According to r2SCAN, MgB2O4 in I-4 has a total spin moment of 0.00 μB/formula unit.
At the HSE06 level, K2O2 in Cmce shows a total spin moment of 0.00 μB per formula unit.
According to r2SCAN, NaEuSe₂O₈ in P1̄ has a total magnetic moment of 6.0 μB per formula unit.
At the r²SCAN+rVV10 level, KYCd2S4 in R3m shows a M_tot of 0.00 μB per formula unit.
According to HISS, Gd₃MgO in R3̄m has a total magnetic moment of 0.00 μB per formula unit.
At the r2SCAN level, ScSi (scandium monosilicide) in I4₁/amd shows a magnetic moment per formula unit of 0.00 μB.
According to optB86b-vdW, InPS₄ in I4̄ has a net magnetic moment of 0.00 μB per formula unit.
According to HSEsol, GaPb₁₁Cs₁₂Br₂₄Cl₁₂ in Cm (remark: the magnetic order is undecided) has a M_tot per f.u. of 1.00 Bohr magnetons.
According to r²SCAN+rVV10, Al₄P₆S₁₈ in C2 has a total spin moment per formula unit of 0.00 μB.
At the r2SCAN level, Mn3Ir9B4 in R3m (remark: the magnetic order is undecided) shows a net moment per formula unit of 4.27 μB.
At the rev-vdW-DF2 level, BSF in P3m1 shows a total magnetic moment per formula unit of 0.00 μB.
At the r2SCAN level, NiMgN in P4/mmm shows a magnetic moment of 0.00 μB/formula unit.